intermetallic Li3SmBi2 (P-3m1)
functional: DFT-r2SCAN
reflectivity at 450 nm: 44 %
reflectivity at 550 nm: 40 %
reflectivity at 633 nm: 45 %
reflectivity at 650 nm: 46 %

intermetallic La2RhZn (P2/m)
functional: DFT-r2SCAN
electric field gradient V_zz at Zn: 1.77 ×10²¹ V/m²
electric field gradient asymmetry η at the zinc nucleus: 0.35
Zn NQCC (absolute value): 5.23 MHz
highest Zn NQR frequency: 1.53 MHz